DFT results

The (010) face of AgAuF5 (P-1, triclinic) (outermost layer a half layer of Au, subsurface F, from the bulk band edges) was studied in HSE, where its surface ionisation energy equals 9.6 eV.
Within r²SCAN, BaCrN4Th (P21/m, monoclinic) is found to have an electron effective mass of 1.80 m_0.
Within rVV10, SSe5Sn2Zr (P3m1, trigonal) (remark: doubtful: the gap is so narrow that the bands may be inverted) is found to have a reciprocal of the direction-averaged inverse hole effective mass of 0.528 m_0.
Within r²SCAN, gallium orthoniobate (Pnc2, orthorhombic) is found to have an elastic stiffness C44 of 56.8 GPa, an elastic stiffness C55 of 52.9 GPa and an elastic stiffness C66 of 99.1 GPa.